[r²SCAN] AlMo2V2 (C2/m): heat of formation = -0.1 eV per atom
[r2SCAN+rVV10] Ti2NbMoSe8 (Cm), +0.5% biaxial strain in the (100) plane: total magnetic moment per atom = 0.2 μ_B/atom
[r²SCAN] In3Zn (R-3m): ε1 at 633 nm = -29, imaginary part of the dielectric constant at a wavelength of 633 nm = 33
[r²SCAN] Ir5Ta4Sb5 (I-4): largest phonon frequency in the Brillouin zone = 232 cm⁻¹, zone-center wavenumber νLO of the highest longitudinal mode = 232 cm⁻¹, DOS-weighted average phonon frequency ωav = 152 cm⁻¹, Debye characteristic temperature from the first moment of the phonon spectrum = 292 K, largest frequency gap in the phonon band structure = 0 cm⁻¹, zero-point energy = 28.3 meV atom⁻¹
[HSE] CaSiCl6 (Fm-3m): average electron effective mass = 0.45 m_0
[r²SCAN] Nb4Ta3Zr (P4/mmm): N_4d(EF) of Zr in states/(eV·Zr atom) = 1.42, N_5d(EF) of Ta in states/(eV·Ta atom) = 1.13, N_4d(EF) of Nb in states/(eV·Nb atom) = 1.39
[r²SCAN] AlZnNiHf (F-43m): heat of formation = -0.4 eV per atom
[r²SCAN] Ni3Zr2Si4 (Cmce): ε1 at 633 nm = 4.7, imaginary part of the dielectric constant at a wavelength of 633 nm = 18
[r2SCAN+U+rVV10] CoAgPO4 (Pnma): total magnetic moment per atom = 0.0 μ_B/atom
[HSE] AgSeO4 (C2/c): max. abs. magnetic moment per Ag atom (within atomic spheres) = 0.55 μ_B, max. abs. magnetic moment per O atom (within atomic spheres) = 0.11 μ_B
[WC] Sr3PbO5 (P-43m): theoretical energy band gap = 0.7 eV
[HSE06+D3(BJ)] dehydroxylated pyrophyllite (Al2Si4O11) (P-1), +1.5% uniaxial strain along [010]: theoretical Eg^dir = 6.162 eV, strain energy per atom = 1.492 meV atom⁻¹, σ_uniaxial (tensile > 0) = 2.530 GPa
[r²SCAN] BaCm(PO4)2 (C2/c): Ba-site Vzz = -9.43 ×10²¹ V/m², EFG asymmetry parameter η at the Ba site = 0.36, absolute value of the nuclear quadrupole coupling constant of barium = 53.8 MHz, maximum barium nuclear quadrupole resonance (NQR) frequency = 27.5 MHz, P-site Vzz = -0.77 ×10²¹ V/m², EFG asymmetry parameter η at the P site = 0.95
[r²SCAN] Ni7Co2La3 (R-3m): La 5d orbital occupancy per atom = 2.6, centre of gravity of the occupied La 5d states with respect to the Fermi energy = -2.84 eV, La 4f orbital occupancy per atom = 0.3, centre of gravity of the occupied La 4f states with respect to the Fermi energy = -1.91 eV, Co 3d orbital occupancy per atom = 7.8, centre of gravity of the occupied Co 3d states with respect to the Fermi energy = -2.39 eV
[r2SCAN+rVV10] SrZrBi3 (Pbcm): closest Zr–Bi contact distance = 2.99 Å, shortest Bi–Bi distance = 3.28 Å, closest Sr–Bi contact distance = 3.48 Å
[r²SCAN] Na3SbF6 (P21/c): theoretical energy band gap = 4.3 eV